DFT results

Task: estimate the r²SCAN result for Zr3O3N2 in Cm.
Answer: max. thickness-shear k² 0.3 %, maximum e_31,f 0.29 C/m² and energy harvesting figure of merit in the optimum orientation 0.7 GPa

Task: estimate the HSE result for PaBeCSb in #129.
Answer: calculated energy band gap 0.3 eV

Task: estimate the r2SCAN+U result for the (10-2) face of Na4Fe2O5 in #14 (O-terminated, with Na beneath).
Answer: local moment on the iron atoms nearest the surface 3.43 Bohr magnetons

Q: What does r²SCAN give for ZrIrBi in #216?
A: The V/N is 22 A^3/atom.